* intermetallic BaYAl (No. 63): r²SCAN+rVV10 avg. Bader charge (Ba) 0.49 e, avg. Bader charge (Y) 1.06 e, avg. Bader charge (Al) -1.54 e
* NH$_{4}$VO$_{2}$(SO$_{4}$)·3H$_{2}$O (No. 4), positive charge carriers (holes): HSE06 + spin-orbit coupling (remark: The holes are so heavy that they may hop rather than move in bands, which the calculation assumes) thermoelectric power (TEP) at 900 K with doping of 1e+18 per cubic centimetre 858 uV/K, thermoelectric power (TEP) at 900 K with doping of 1e+19 per cubic centimetre 660 uV/K, thermoelectric power (TEP) at 900 K with doping of 1e+20 per cubic centimetre 462 uV/K, thermoelectric power (TEP) at 900 K with doping of 1e+21 per cubic centimetre 264 uV/K